Calculated properties

We ran SevenNet-l3i5 (machine-learned potential) on cesium peroxide (space group Immm) and found that its volume of the unit cell is 222.0 Å³ and its number of atoms in the cell is 8.

We ran PBEsol on NiAgRb2F6 (space group Fm-3m) and found that its volume of the unit cell (40 atoms) is 591.2 Å³.